We ran r2SCAN+rVV10 on Pb$_2$Se$_5$ (P1) and found that its per-atom electron population of the occupied Pb(6s) states is 2.0, its normalized first moment of the occupied Pb 6s projected density of states about the VBM is -7.75 eV, its per-atom electron population of the occupied Pb(6p) states is 1.6, its per-atom electron population of the occupied Se(4p) states is 4.3 and its normalized first moment of the occupied Se 4p projected density of states about the VBM is -3.06 eV.
When Na2Pd(SO4)2 (P-1) is calculated with r2SCAN, the per-atom electron population of the occupied Pd(4d) states is 8.6, the normalized first moment of the occupied Pd 4d projected density of states about the VBM is -1.30 eV, the per-atom electron population of the occupied S(3p) states is 1.2, the normalized first moment of the occupied S 3p projected density of states about the VBM is -7.09 eV, the per-atom electron population of the occupied O(2p) states is 4.9 and the normalized first moment of the occupied O 2p projected density of states about the VBM is -3.93 eV.
We ran r2SCAN+U on Cu$_2$Fe$_3$V(PO$_4$)$_6$ (P1) and found that its per-atom electron population of the occupied Cu(3d) states is 9.2, its normalized first moment of the occupied Cu 3d projected density of states about the VBM is -3.64 eV, its per-atom electron population of the occupied Fe(3d) states is 5.6, its normalized first moment of the occupied Fe 3d projected density of states about the VBM is -5.70 eV, its per-atom electron population of the occupied V(3d) states is 2.8 and its normalized first moment of the occupied V 3d projected density of states about the VBM is -4.52 eV.
When Ba2CeYO6 (P21/c) is calculated with r2SCAN, the per-atom electron population of the occupied Y(4d) states is 1.3, the DOS-weighted average of E − E$_F$ over occupied Y 4d states is -1.92 eV, the per-atom electron population of the occupied O(2p) states is 4.9 and the DOS-weighted average of E − E$_F$ over occupied O 2p states is -1.30 eV.
When Cs$_4$OBr$_2$ (I4/mmm) is calculated with r2SCAN+rVV10, the per-atom electron population of the occupied Cs(5p) states is 6.0, the normalized first moment of the occupied Cs 5p projected density of states about the VBM is -9.57 eV, the per-atom electron population of the occupied O(2p) states is 5.5, the normalized first moment of the occupied O 2p projected density of states about the VBM is -0.73 eV, the per-atom electron population of the occupied Br(4p) states is 5.8 and the normalized first moment of the occupied Br 4p projected density of states about the VBM is -3.97 eV.
We ran r2SCAN+rVV10 on Tl$_2$Au$_2$PuSe$_4$ (C2/m) and found that its per-atom electron population of the occupied Tl(6s) states is 1.9, its normalized first moment of the occupied Tl 6s projected density of states about the VBM is -4.81 eV, its per-atom electron population of the occupied Tl(6p) states is 1.0, its per-atom electron population of the occupied Au(5d) states is 9.6, its normalized first moment of the occupied Au 5d projected density of states about the VBM is -3.88 eV and its per-atom electron population of the occupied Pu(6d) states is 2.5.
We ran r2SCAN on Cu8Au2Ga (P-1) and found that its per-atom electron population of the occupied Cu(3d) states is 9.8, its DOS-weighted average of E − E$_F$ over occupied Cu 3d states is -2.93 eV, its per-atom electron population of the occupied Au(5d) states is 9.7, its DOS-weighted average of E − E$_F$ over occupied Au 5d states is -5.29 eV, its per-atom electron population of the occupied Ga(4s) states is 1.4 and its DOS-weighted average of E − E$_F$ over occupied Ga 4s states is -7.19 eV.
We ran r2SCAN on ScPdCuSn (F$\bar{4}$3m) and found that its per-atom electron population of the occupied Sn(5s) states is 1.4, its DOS-weighted average of E − E$_F$ over occupied Sn 5s states is -8.31 eV, its per-atom electron population of the occupied Sn(5p) states is 3.3 and its DOS-weighted average of E − E$_F$ over occupied Sn 5p states is -3.47 eV.
When Ba$_6$IrPt (R$\bar{3}$) is calculated with r2SCAN, the per-atom electron population of the occupied Ba(5p) states is 6.0, the DOS-weighted average of E − E$_F$ over occupied Ba 5p states is -14.21 eV, the per-atom electron population of the occupied Ir(5d) states is 8.9, the DOS-weighted average of E − E$_F$ over occupied Ir 5d states is -1.85 eV, the per-atom electron population of the occupied Pt(5d) states is 9.5 and the DOS-weighted average of E − E$_F$ over occupied Pt 5d states is -2.86 eV.
When Sr3CoN3 (P63/m) is calculated with r2SCAN, the per-atom electron population of the occupied Co(3d) states is 7.2, the normalized first moment of the occupied Co 3d projected density of states about the VBM is -3.63 eV, the per-atom electron population of the occupied N(2p) states is 4.6 and the normalized first moment of the occupied N 2p projected density of states about the VBM is -2.46 eV.
We ran r2SCAN on Sc$_4$CuZn$_2$Al (R$\bar{3}$m) and found that its per-atom electron population of the occupied Sc(3d) states is 2.0, its DOS-weighted average of E − E$_F$ over occupied Sc 3d states is -1.68 eV, its per-atom electron population of the occupied Cu(3d) states is 9.7, its DOS-weighted average of E − E$_F$ over occupied Cu 3d states is -3.29 eV, its per-atom electron population of the occupied Zn(3d) states is 9.9 and its DOS-weighted average of E − E$_F$ over occupied Zn 3d states is -7.30 eV.
When ZrIr$_5$P (P4/mmm) is calculated with r2SCAN, the per-atom electron population of the occupied Zr(4d) states is 3.0, the DOS-weighted average of E − E$_F$ over occupied Zr 4d states is -3.21 eV, the per-atom electron population of the occupied Ir(5d) states is 7.9, the DOS-weighted average of E − E$_F$ over occupied Ir 5d states is -3.10 eV, the per-atom electron population of the occupied P(3p) states is 3.5 and the DOS-weighted average of E − E$_F$ over occupied P 3p states is -6.18 eV.
We ran r2SCAN+U on Li$_2$PbCuF$_8$ (Cmmm) and found that its per-atom electron population of the occupied F(2p) states is 5.6 and its normalized first moment of the occupied F 2p projected density of states about the VBM is -2.57 eV.
We ran r2SCAN+U on PbNi$_2$F$_6$ (P$\bar{3}$1m) and found that its per-atom electron population of the occupied Pb(6s) states is 1.9, its normalized first moment of the occupied Pb 6s projected density of states about the VBM is -4.65 eV, its per-atom electron population of the occupied Pb(6p) states is 0.6, its normalized first moment of the occupied Pb 6p projected density of states about the VBM is -3.93 eV, its per-atom electron population of the occupied Ni(3d) states is 8.1 and its normalized first moment of the occupied Ni 3d projected density of states about the VBM is -2.02 eV.
We ran r2SCAN+rVV10 on C$_{11}$H$_{19}$Cl$_2$FeN$_2$PS (P$\bar{1}$) and found that its per-atom electron population of the occupied N(2p) states is 3.4, its normalized first moment of the occupied N 2p projected density of states about the VBM is -6.24 eV, its per-atom electron population of the occupied H(1s) states is 0.6, its normalized first moment of the occupied H 1s projected density of states about the VBM is -6.35 eV, its per-atom electron population of the occupied Fe(3d) states is 6.3 and its normalized first moment of the occupied Fe 3d projected density of states about the VBM is -3.04 eV.
When SrNbSbO$_6$ (P$\bar{3}$1c) is calculated with r2SCAN, the per-atom electron population of the occupied Nb(4d) states is 2.5, the normalized first moment of the occupied Nb 4d projected density of states about the VBM is -3.09 eV, the per-atom electron population of the occupied Sb(5s) states is 0.7, the normalized first moment of the occupied Sb 5s projected density of states about the VBM is -7.04 eV, the per-atom electron population of the occupied Sb(5p) states is 1.0 and the normalized first moment of the occupied Sb 5p projected density of states about the VBM is -4.02 eV.
When Zr4NiSi (P4/mcc) is calculated with r2SCAN, the per-atom electron population of the occupied Zr(4d) states is 3.1, the DOS-weighted average of E − E$_F$ over occupied Zr 4d states is -1.56 eV, the per-atom electron population of the occupied Ni(3d) states is 8.8, the DOS-weighted average of E − E$_F$ over occupied Ni 3d states is -2.35 eV, the per-atom electron population of the occupied Si(3p) states is 3.0 and the DOS-weighted average of E − E$_F$ over occupied Si 3p states is -2.96 eV.
We ran r2SCAN+rVV10 on NaClO2·3H2O (P-1) and found that its per-atom electron population of the occupied H(1s) states is 0.4, its normalized first moment of the occupied H 1s projected density of states about the VBM is -7.71 eV, its per-atom electron population of the occupied Cl(3p) states is 3.6, its normalized first moment of the occupied Cl 3p projected density of states about the VBM is -5.63 eV, its per-atom electron population of the occupied O(2p) states is 4.9 and its normalized first moment of the occupied O 2p projected density of states about the VBM is -4.18 eV.
We ran r2SCAN on Nb$_6$MnGa$_2$ (P$\bar{6}$2m) and found that its per-atom electron population of the occupied Nb(4d) states is 4.2, its DOS-weighted average of E − E$_F$ over occupied Nb 4d states is -1.89 eV, its per-atom electron population of the occupied Mn(3d) states is 5.8, its DOS-weighted average of E − E$_F$ over occupied Mn 3d states is -2.04 eV, its per-atom electron population of the occupied Ga(4s) states is 1.0 and its DOS-weighted average of E − E$_F$ over occupied Ga 4s states is -6.88 eV.
When Tb$_7$RuI$_{12}$ (R$\bar{3}$) is calculated with r2SCAN+rVV10, the per-atom electron population of the occupied Tb(5d) states is 2.0, the per-atom electron population of the occupied Ru(4d) states is 7.2, the DOS-weighted average of E − E$_F$ over occupied Ru 4d states is -2.39 eV, the per-atom electron population of the occupied I(5p) states is 5.3 and the DOS-weighted average of E − E$_F$ over occupied I 5p states is -4.55 eV.
We ran r2SCAN+rVV10 on Rb$_6$I$_3$BrCl$_2$ (C2/m) and found that its per-atom electron population of the occupied Cl(3p) states is 5.8 and its normalized first moment of the occupied Cl 3p projected density of states about the VBM is -1.49 eV.
When La$_3$GeP (Pmmn) is calculated with r2SCAN+rVV10, the per-atom electron population of the occupied La(5d) states is 2.1, the DOS-weighted average of E − E$_F$ over occupied La 5d states is -1.98 eV, the per-atom electron population of the occupied La(4f) states is 0.1, the DOS-weighted average of E − E$_F$ over occupied La 4f states is -1.66 eV, the per-atom electron population of the occupied Ge(4s) states is 1.4 and the DOS-weighted average of E − E$_F$ over occupied Ge 4s states is -7.73 eV.
When Ba$_8$AuSb$_5$ (I$\bar{4}$) is calculated with r2SCAN+rVV10, the per-atom electron population of the occupied Sb(5p) states is 4.9 and the normalized first moment of the occupied Sb 5p projected density of states about the VBM is -0.85 eV.
We ran r2SCAN+rVV10 on La2YP2 (P4/mbm) and found that its per-atom electron population of the occupied La(5d) states is 2.2, its per-atom electron population of the occupied La(4f) states is 0.2, its DOS-weighted average of E − E$_F$ over occupied La 4f states is -2.18 eV, its per-atom electron population of the occupied Y(4d) states is 1.9, its DOS-weighted average of E − E$_F$ over occupied Y 4d states is -2.07 eV and its per-atom electron population of the occupied P(3p) states is 3.8.